Computed values

Calculations on Na1 O4 Se1 [P-1, no. 2] with MACE-MPA-0 (machine-learned potential) yield a unit cell volume (12 atoms) of 182.0 Å³.
Calculations on C1 Cr1 N5 Nb1 W4 [Pm, no. 6] with HSEsol yield a unit cell volume of 118.9 Å³ and a number of atoms in the cell of 12.